## Sr2AsCl (R-3m), biaxially strained by +1% in the (0001) plane
LDA results
lowest optical phonon at the zone centre (negative if imaginary): 102.1 cm⁻¹

## LiVSe3 (Cm)
r2SCAN results
lowest optical phonon at the zone centre (negative if imaginary): 65.53 cm⁻¹

## K2BaSrSb2 (P-4m2)
HSE06 results
lowest optical phonon at the zone centre (negative if imaginary): 63.85 cm⁻¹

## Si (Ia-3), at 8 GPa
LDA results
lowest optical phonon at the zone centre (negative if imaginary): 124.7 cm⁻¹

## In5GaAsPSb4 (Cm), +1% [100] uniaxial strain
r2SCAN results
lowest optical phonon at the zone centre (negative if imaginary): 34.36 cm⁻¹

## Sn3H12GaN (R3m)
vdW-DF2 results
lowest optical phonon at the zone centre (negative if imaginary): -62.70 cm⁻¹

## hexagonal osmium diboride
LDA results
lowest optical phonon at the zone centre (negative if imaginary): 132.1 cm⁻¹

## CaMgAsCl (R-3m), at 1.5 GPa
r²SCAN+D3(BJ) results
lowest optical phonon at the zone centre (negative if imaginary): 84.04 cm⁻¹

## SiS2 (P3221), at 4.5 GPa
r²SCAN+D3(BJ)-ATM results
lowest optical phonon at the zone centre (negative if imaginary): 84.29 cm⁻¹
mean electronic relative permittivity: 5.978
long-wavelength refractive index (mean over directions): 2.445
birefringence (extraordinary less ordinary index): 0.135

## In2GaP3 (R3)
HSE06 results
lowest optical phonon at the zone centre (negative if imaginary): 61.74 cm⁻¹

## In3GaSbAs3 (Amm2)
LDA results
lowest optical phonon at the zone centre (negative if imaginary): 41.06 cm⁻¹

## Zr2SnS5Se (P3m1)
HSE06+D3(BJ) results
lowest optical phonon at the zone centre (negative if imaginary): 29.66 cm⁻¹

## CsLaO2 (P63/mmc)
HSE06 results
lowest optical phonon at the zone centre (negative if imaginary): 31.96 cm⁻¹

## Mg2Cd3SeTe4 (R3m), biaxially strained by +1.6% in the (10-10) plane
HSE06 results
lowest optical phonon at the zone centre (negative if imaginary): 23.17 cm⁻¹

## Nb2FePtSn2 (I-42d), biaxially strained by -1.5% in the (100) plane
r2SCAN results
lowest optical phonon at the zone centre (negative if imaginary): 99.69 cm⁻¹

## K2TlTaSe4 (I-42m)
r2SCAN results
lowest optical phonon at the zone centre (negative if imaginary): 37.71 cm⁻¹
mean electronic relative permittivity: 4.901
long-wavelength refractive index (mean over directions): 2.214
birefringence (extraordinary less ordinary index): 0.350